Calculated properties

Calculations on Y4Rh7Sn6 [Im-3m] with DFT (r2SCAN) yield a distance to the convex hull of 0.0 meV per atom, an E_coh per atom of 5.23 eV atom⁻¹, a DOS at the Fermi level of 0.49 per eV per atom, a Sommerfeld parameter γ from the bare DOS at EF of 19.7 mJ/(mol K²), a D_calc of 8.91 g/cc and a ΔHf (incl. SOC) of -0.863 eV atom⁻¹. With PBEsol+DMFT, we obtain for a (10-10)-oriented surface of layered LiMoO2 [R-3m] (thickness t = 5.6 Å) a γel of 4.324 mJ/(mol K²). Calculations on Co3Rh5 [P4/mmm] with PBEsol+DMFT yield a γel of 66.792 mJ/(mol K²). In the lab, MgH2 (P42/mnm) shows a heat capacity of 35.4 J/(mol K) (single crystal, 298 K) and a standard entropy of 31.09 J/(mol K) (298.15 K). Calculations on tetragonal magnesium dihydride (MgH2) with DFT (r2SCAN) yield a lowest optical phonon frequency at Γ (imaginary shown as negative) of 197.5 cm^-1, an isobaric heat capacity at 300 K of 34.20 J/(mol K) and an absolute entropy at 298.15 K of 29.769 J/(mol K). With DFT (r2SCAN), we obtain for Sr2PdAu [P21/m] a distance to the convex hull of 0.0 meV per atom, an E_coh per atom of 3.51 eV atom⁻¹, a DOS at the Fermi level of 0.39 per eV per atom, a Sommerfeld parameter γ from the bare DOS at EF of 3.68 mJ/(mol K²), a D_calc of 7.00 g/cc and a ΔHf (incl. SOC) of -0.732 eV atom⁻¹. Calculations on CdZnS2 [P-4m2] with a learned potential, harmonic, at constant volume, without any electrons' part, on a structure that the potential relaxed and DFT didn't yield a harmonic phonon heat capacity at 298 K calculated with a machine-learned potential of 90.8 J/(mol K). Calculations on La2RuPN [P4/nmm] with DFT (r2SCAN) yield a distance to the convex hull of 108 meV per atom, an E_coh per atom of 5.70 eV atom⁻¹, a DOS at the Fermi level of 0.60 per eV per atom, a Sommerfeld parameter γ from the bare DOS at EF of 7.05 mJ/(mol K²) and a D_calc of 7.07 g/cc. Calculations on La4Ni2Zn2BC [I4/mmm] with PBEsol+DMFT yield a γel of 17.57 mJ/(mol K²). With PBEsol+DMFT, we obtain for Sc3TiN2 [P63/mmc] (at a pressure of 6 GPa) a γel of 9.984 mJ/(mol K²). With r2SCAN+rVV10, we obtain for La2YSe3 [Fddd] a distance to the convex hull of 6 meV per atom, an E_coh per atom of 5.68 eV atom⁻¹, a DOS at the Fermi level of 0.56 per eV per atom, a Sommerfeld parameter γ from the bare DOS at EF of 7.92 mJ/(mol K²) and a D_calc of 6.29 g/cc. Calculations on Mg2NiIn8 [P4/mmm] with DFT (r2SCAN) yield a distance to the convex hull of 35 meV per atom, an E_coh per atom of 2.56 eV atom⁻¹, a DOS at the Fermi level of 0.41 per eV per atom, a Sommerfeld parameter γ from the bare DOS at EF of 10.6 mJ/(mol K²) and a D_calc of 6.79 g/cc. With DFT (r2SCAN), we obtain for HfTiZn4 [F-43m] a distance to the convex hull of 0.0 meV per atom, an E_coh per atom of 3.12 eV atom⁻¹, a DOS at the Fermi level of 0.38 per eV per atom, a Sommerfeld parameter γ from the bare DOS at EF of 5.40 mJ/(mol K²), a D_calc of 8.73 g/cc and a ΔHf (incl. SOC) of -0.301 eV atom⁻¹. With DFT (r2SCAN), we obtain for La5Sn3 [P63/mcm] a ρ(300 K) of 6.21 g/cc, a static-lattice bulk modulus of 47 GPa, a bulk modulus (0 K) of 47 GPa, a bulk modulus (300 K) of 46 GPa, a Cp at 300 K of 202.4 J/(mol K) and a specific heat capacity at 300 K of 0.193 J/g·K. Calculations on a (0001)-oriented surface of PtNi2Cu3 [R-3m] (thickness t = 6.3 Å) with PBEsol+DMFT yield a γel of 31.812 mJ/(mol K²). With DFT (r2SCAN), we obtain for Zr6CuAu [Pm-3] a distance to the convex hull of 63 meV per atom, an E_coh per atom of 5.36 eV atom⁻¹, a DOS at the Fermi level of 1.18 per eV per atom, a Sommerfeld parameter γ from the bare DOS at EF of 22.32 mJ/(mol K²), a D_calc of 8.17 g/cc and a ΔHf (incl. SOC) of -0.189 eV atom⁻¹. Calculations on MoMnRhGe [F-43m] with DFT (r2SCAN) yield a distance to the convex hull of 110 meV per atom, an E_coh per atom of 4.84 eV atom⁻¹, a DOS at the Fermi level of 0.43 per eV per atom, a Sommerfeld parameter γ from the bare DOS at EF of 4.04 mJ/(mol K²) and a D_calc of 9.67 g/cc. With DFT (r2SCAN), we obtain for Pt5InAs [P4/mmm] a distance to the convex hull of 0.0 meV per atom, an E_coh per atom of 5.21 eV atom⁻¹, a DOS at the Fermi level of 0.14 per eV per atom, a Sommerfeld parameter γ from the bare DOS at EF of 2.24 mJ/(mol K²), a D_calc of 16.84 g/cc and a ΔHf (incl. SOC) of -0.355 eV atom⁻¹. Calculations on NiAl4Si [P4/mmm] (same cell size and shape as PtAl4Si) with PBEsol+DMFT yield a γel of 4.962 mJ/(mol K²). With DFT (r2SCAN), we obtain for CrRuIr6 [P4/mmm] a distance to the convex hull of 19 meV per atom, an E_coh per atom of 6.69 eV atom⁻¹, a DOS at the Fermi level of 0.72 per eV per atom, a Sommerfeld parameter γ from the bare DOS at EF of 13.60 mJ/(mol K²), a D_calc of 19.46 g/cc and a ΔHf (incl. SOC) of -0.133 eV atom⁻¹. With PBEsol+DMFT, we obtain for BaCaRu2O6 [Pmn21] (at a pressure of 7.5 GPa) a γel of 62.53 mJ/(mol K²). Calculations on CaCu6Zn6 [Immm] with DFT (r2SCAN) yield a distance to the convex hull of 12 meV per atom, an E_coh per atom of 2.79 eV atom⁻¹, a DOS at the Fermi level of 0.30 per eV per atom, a Sommerfeld parameter γ from the bare DOS at EF of 9.2 mJ/(mol K²) and a D_calc of 7.43 g/cc. Calculations on Mn3Co4Al [I4/mmm] with r2SCAN, harmonic yield a harmonic vibrational entropy at 298 K from r2SCAN of 187.2 J/(mol K), a largest vibrational wavenumber at the Brillouin-zone centre (r2SCAN, LO shift omitted) of 355 cm^-1, a r²SCAN minimum phonon frequency (negative if imaginary, otherwise set to 0) of 0 cm^-1, a softest optical mode frequency at the Γ point (r2SCAN, negative for an unstable mode) of 210 cm^-1, a r²SCAN mean phonon frequency of 244 cm^-1 and a zero-point energy (ZPE) calculated with r2SCAN of 45.4 meV per atom. Experimentally, TeO2 (P41212) has a standard entropy of 70.1 J/(mol K) (tetragonal, 298 K) and a heat capacity of 15.89 cal/(mol K) (298 K). With harmonic phonons in HSE06 (as a correction to r2SCAN's), we obtain for α-tellurium(IV) oxide (TeO2) [P41212] (element: O) an upper-to-lower edge frequency ratio of the lowest phonon band gap (HSE06, 1 if no gap) of 1.46, a zero-point vibrational energy calculated with HSE06 of 61.1 meV per atom, a HSE06 vibrational entropy S_vib at 298 K of 70.2 J/(mol K), a lattice heat capacity at 298 K from HSE06 harmonic phonons of 59.1 J/(mol K), a HSE06 oxygen phonon band center of 403 cm^-1 and an average O force constant calculated with the HSE06 hybrid functional of 200 N/m. Calculations on Ni3Sn2 in which cobalt replaces 1 of 12 nickel atoms with DFT (r2SCAN) yield a volume change on formation from the elements of -14.2 %, a formation energy of -0.235 eV/atom and an energy above the convex hull of competing phases of 0.019 eV/atom. Calculations on Y2Rh3PtGe4 [P-4m2] with DFT (r2SCAN) yield a distance to the convex hull of 51 meV per atom, an E_coh per atom of 5.49 eV atom⁻¹, a DOS at the Fermi level of 0.37 per eV per atom, a Sommerfeld parameter γ from the bare DOS at EF of 8.8 mJ/(mol K²), a D_calc of 9.14 g/cc and a ΔHf (incl. SOC) of -0.905 eV atom⁻¹. Calculations on Y2PdGe6 [Amm2] with DFT (r2SCAN) yield a distance to the convex hull of 85 meV per atom, an E_coh per atom of 4.48 eV atom⁻¹, a DOS at the Fermi level of 0.23 per eV per atom, a Sommerfeld parameter γ from the bare DOS at EF of 4.95 mJ/(mol K²) and a D_calc of 6.64 g/cc. Calculations on TlSnGe2Br8 [P-1] with r2SCAN+rVV10 yield a distance to the convex hull of 101 meV per atom, an E_coh per atom of 2.78 eV atom⁻¹, a DOS at the Fermi level of 0.19 per eV per atom, a Sommerfeld parameter γ from the bare DOS at EF of 5.4 mJ/(mol K²), a D_calc of 4.62 g/cc and a ΔHf (incl. SOC) of -0.613 eV atom⁻¹. With DFT (r2SCAN), we obtain for V5Ge3C [P63/mcm] a distance to the convex hull of 21 meV per atom, an E_coh per atom of 5.20 eV atom⁻¹, a DOS at the Fermi level of 0.60 per eV per atom, a Sommerfeld parameter γ from the bare DOS at EF of 12.69 mJ/(mol K²) and a D_calc of 7.04 g/cc. Calculations on a (110)-oriented surface of Zr2TaFe [P4mm] (thickness t = 6.6 Å) with PBEsol+DMFT yield a γel of 11.560 mJ/(mol K²). Calculations on Sc2NiCuC [P4/mmm] with DFT (r2SCAN) yield a distance to the convex hull of 106 meV per atom, an E_coh per atom of 5.22 eV atom⁻¹, a DOS at the Fermi level of 0.61 per eV per atom, a Sommerfeld parameter γ from the bare DOS at EF of 7.20 mJ/(mol K²) and a D_calc of 5.05 g/cc. Experiment gives BeO (P63mc) a linear thermal expansion coefficient of 7.6 10⁻⁶/K (ceramic, 298 to 773 K, 97% dense), a Grüneisen parameter of 1.19 (298 K), a heat capacity of 25.52 J/(mol K) (298 K) and a standard entropy of 13.77 J/(mol K) (alpha, 298.15 K). With DFT-PBEsol, we obtain for wurtzite beryllium monoxide (BeO) [P63mc] an isotropically averaged linear thermal expansion coefficient (TEC) at 300 K of 4.342 ppm/K, a Gruneisen gamma at 300 K of 0.912, an isobaric heat capacity at 300 K of 25.86 J/(mol K) and an absolute entropy at 298.15 K of 14.212 J/(mol K). With DFT (r2SCAN), we obtain for Hf2MnFe [Fm-3m] a distance to the convex hull of 115 meV per atom, an E_coh per atom of 5.21 eV atom⁻¹, a DOS at the Fermi level of 1.03 per eV per atom, a Sommerfeld parameter γ from the bare DOS at EF of 9.72 mJ/(mol K²), a D_calc of 11.35 g/cc and a ΔHf (incl. SOC) of -0.066 eV atom⁻¹.